DFT results

1. V2TaHfC4 (space group Cmmm): HSE06 hybrid DFT unit cell volume 165.3 Å³, number of atoms in the cell 16
2. NiAl (space group R-3m): r2SCAN meta-GGA unit cell volume (hexagonal axes, 6 atoms) 73.13 Å³
3. MgCoSb2 (space group P3): r2SCAN+rVV10 unit cell volume (80 atoms) 1856 Å³
4. NiMgGe2O6 (space group R3): r2SCAN+U unit cell volume (hexagonal axes, Z = 3) 289.8 Å³
5. HfPd5CoGe4 (space group Amm2): PET-OMat-S (machine-learned potential) unit cell volume (Z = 2) 347.0 Å³
6. Fe10Sr10O27 (space group Pmm2): r2SCAN meta-GGA unit cell volume (Z = 1) 571.5 Å³, volume per atom 12.16 Å³
7. Sn4Cu3Au (space group C2/m): PET-OMat-S (machine-learned potential) unit cell volume 329.8 Å³, number of atoms in the cell 16, volume per atom 20.61 Å³
8. SnSe2 (space group I-42d): PET-OMat-S (machine-learned potential) unit cell volume 413.5 Å³, number of formula units Z 4, volume per atom 34.46 Å³
9. CaLi2GeO4 (space group I-42m): r2SCAN meta-GGA unit cell volume (16 atoms) 172.8 Å³, volume per atom 10.80 Å³
10. GaSc5Ge2 (space group Cmcm): r2SCAN meta-GGA unit cell volume (32 atoms) 653.4 Å³
11. PtAl2BaSi (space group I4mm): r2SCAN meta-GGA unit cell volume (Z = 2) 210.6 Å³, volume per atom 21.06 Å³
12. NiSe (space group R3m): r2SCAN meta-GGA unit cell volume (hexagonal axes) 283.9 Å³, number of atoms in the cell 18
13. In4NAs3 (space group P3m1): SevenNet-l3i5 (machine-learned potential) unit cell volume 206.0 Å³, number of atoms in the cell 8
14. GaAu3Ag4 (space group I4/mmm): r2SCAN+rVV10 unit cell volume 269.9 Å³, number of formula units Z 2
15. Zr2Y2N3 (space group R-3m): r2SCAN meta-GGA unit cell volume (hexagonal axes, Z = 3) 322.8 Å³
16. Cd4Zn6TeS3Se6 (space group Pm): Stillinger-Weber (force field) unit cell volume 487.9 Å³, number of formula units Z 1
17. matlockite-type BaFI: DFT-LDA unit cell volume 160.1 Å³, number of atoms in the cell 6
18. Ga3Ti3C (space group Fd-3m): r2SCAN meta-GGA unit cell volume 1570 Å³, number of formula units Z 16, volume per atom 14.02 Å³
19. Cd2HgO3 (space group R-3m): r2SCAN meta-GGA unit cell volume (hexagonal axes) 271.6 Å³, number of formula units Z 3, volume per atom 15.09 Å³
20. NbGeSb (space group P4/nmm): r2SCAN meta-GGA unit cell volume (Z = 2) 114.9 Å³
21. VWFe6 (space group Amm2): OFR2 unit cell volume (Z = 2) 181.3 Å³
22. MnFeNi6 (space group Fm-3m): r2SCAN meta-GGA unit cell volume (Z = 4) 352.1 Å³, volume per atom 11.00 Å³
23. MgAl (space group R-3m): MEAM (force field) unit cell volume (hexagonal axes, 6 atoms) 119.3 Å³
24. Hf3Rh2PtAl3 (space group P-62m): r2SCAN meta-GGA unit cell volume 152.6 Å³, number of formula units Z 1